Computed values

Within r2SCAN+rVV10, trigonal Cs2LiIrBr6 [P-3m1] is found to have a Cs 5p electron count per atom (filled states) of 6.0, a centre of gravity of the occupied Cs 5p states with respect to the top of the valence band of -7.53 eV, an Ir 5d electron count per atom (filled states) of 7.6, a centre of gravity of the occupied Ir 5d states with respect to the top of the valence band of -2.09 eV, a Br 4p electron count per atom (filled states) of 5.5 and a centre of gravity of the occupied Br 4p states with respect to the top of the valence band of -2.49 eV. Within r2SCAN meta-GGA, La2PdPt6B [R-3m] is found to have a La 5d contribution to N(EF) in states per eV per La atom of 0.37, a La 4f contribution to N(EF) in states per eV per La atom of 0.049, a Pd 4d contribution to N(EF) in states per eV per Pd atom of 1.00, a Pt 5d contribution to N(EF) in states per eV per Pt atom of 0.58 and a B 2p contribution to N(EF) in states per eV per B atom of 0.49. A vacancy on the Zn sublattice in tetragonal Zn2SeS [P-4m2] was studied in r2SCAN with HSE06 band edges, where its photoluminescence linewidth at room temperature for recombination of a conduction-band electron with the defect in charge state -1 equals 0.32 eV. Within RPBE, tetragonal NiTa2O6 [P42/mnm] is found to have a calculated Eg of 1.6 eV. monoclinic RbGeH2 [C2] was studied in r2SCAN+SOC, where its V/N equals 25 A^3/atom. Mn6TeO12 [R-3] was studied in HSE06 hybrid DFT, where its V/N equals 11 A^3/atom. tetragonal TiGaAl2 [I4/mmm] was studied in r2SCAN meta-GGA, where its absolute value of eQV_zz/h at the gallium nucleus equals 41.3 MHz, its highest pure quadrupole resonance frequency of gallium equals 20.6 MHz, its Vzz(Al) equals -0.44 ×10²¹ V/m², its Al quadrupolar asymmetry parameter ηQ equals 0.00, its absolute value of eQV_zz/h at the aluminum nucleus equals 1.56 MHz and its highest pure quadrupole resonance frequency of aluminum equals 0.468 MHz. Electrons in NbIrSn [F-43m] was studied in HSE06 + SOC, where its largest ratio of power factor to scattering time at room temperature equals 7.4 ×10¹⁰ W/(m K² s), its largest ratio of power factor to scattering time at 600 K equals 20 ×10¹⁰ W/(m K² s) and its largest ratio of power factor to scattering time at 900 K equals 45 ×10¹⁰ W/(m K² s). Within r2SCAN meta-GGA, Ba3AgBiO6 [R-3c] (at 300 K) is found to have a lattice thermal conductivity κL of 1.5 W/m·K, a monoisotopic lattice thermal conductivity of 1.5 W/m·K, a lattice thermal conductivity at a crystallite size of 100 nm of 1.2 W/m·K, a phonon thermal diffusivity Dph of 0.70 mm²/s, a constant-volume heat capacity of 2.09 MJ/(m³ K) and a heat-capacity-weighted anharmonic linewidth (% of frequency) of 5.9. Within r2SCAN+U, AgNi2AuO4 [P-6m2] is found to have a N(EF) with SOC of 0.47 per eV per atom. Within r2SCAN meta-GGA, the (110) surface of Ag8BiCd16Ga7S32 [Cm] is found to have an E_surf of 0.3 J/m^2. trigonal Ca3Se2Te [P-3m1] was studied in HSE06 hybrid DFT, where its calculated direct band gap equals 3.247 eV. A vacancy on the Sb sublattice in monoclinic Ca2ScSbO6 [P21/c] (at the chemical potential limit most favorable to the defect) was studied in r2SCAN with HSE06 band edges (remark: further charges may be stable), where its defect formation energy of the -3 charge state for EF at the valence band edge equals 15.09 eV, its defect formation energy of the -4 charge state for EF at the valence band edge equals 17.21 eV and its defect formation energy of the -5 charge state for EF at the valence band edge equals 19.74 eV. Within r2SCAN with HSE06 band edges, F substituting for S in monoclinic Sr2Bi2O2S3 [C2/m] (4i site at (0.37, 0, 0.29), under the growth conditions most favorable for the defect) (remark: further charges may be stable) is found to have a defect formation energy of the 0 charge state for EF at the valence band edge of 1.59 eV and a defect formation energy of the -1 charge state for EF at the valence band edge of 2.88 eV. Within HSE06 hybrid DFT, γ-WO3 (remark: doubtful) is found to have a lowest zone-center optical phonon frequency (negative if imaginary) of 33.23 cm-1. The Zn 2p photoelectron line of monoclinic Ag2ZnSiO4 [Pc] (reference: zinc, in space group 194) was studied in r2SCAN meta-GGA, where its core-level binding energy referenced to the VBM equals 1020.12 eV, its core-level shift equals -1.68 eV, its initial-state CLS equals -3.86 eV and its final-state contribution to the CLS equals 2.18 eV. rhombohedral Ba2Al3Ag [R-3m] was studied in N12, where its V/N equals 25 A^3/atom. Conduction-band electrons in orthorhombic Ba2SnS3F2 [Pnma] was studied in HSE06 + SOC, where its Seebeck coefficient S at T = 900 K and doping concentration 1e+18 cm⁻³ equals -646 μV K⁻¹, its Seebeck coefficient S at T = 900 K and doping concentration 1e+19 cm⁻³ equals -449 μV K⁻¹, its Seebeck coefficient S at T = 900 K and doping concentration 1e+20 cm⁻³ equals -254 μV K⁻¹ and its Seebeck coefficient S at T = 900 K and doping concentration 1e+21 cm⁻³ equals -80 μV K⁻¹. Within r2SCAN meta-GGA, trigonal AlSiTe [P-3m1] is found to have a heat of formation of -0.3 eV/atom. Within r2SCAN meta-GGA, Mg6PdIn5 [Cmmm] is found to have a width of the hyperbolic frequency range of 0.00 eV and an avg. Im ε_inter for λ from 800 to 2500 nm of 40. Within r2SCAN meta-GGA, cubic CrCoNiGa [F-43m] is found to have an unscreened Drude plasma frequency ħω_p of 2.37 eV, a position of the lowest plasmon resonance of 15.93 eV, a solar absorptance at zero transmittance of 47 %, a visible transmittance T_vis at a film thickness of 10 nm of 14 % and an avg. Im ε_inter for λ from 800 to 2500 nm of 23. A Cd-on-Mg antisite in cubic MgCd3O4 [P-43m] was studied in DD-RSH-CAM (remark: further charges may be stable), where its transition level (2+/0) above Ev equals 0.48 eV and its transition level (2+/0) below Ec equals 2.29 eV. half-Heusler TiNiGe(110) (film thickness 11.9 Å) was studied in HSE06 hybrid DFT, where its calculated Eg equals 0.5 eV. orthorhombic BaSe3 [Aea2] was studied in HSE06 with spin-orbit coupling, where its m*_DOS,e (n side) equals 1.40 m0 and its calculated offset of the lowest direct gap above the band gap equals 0.00 eV.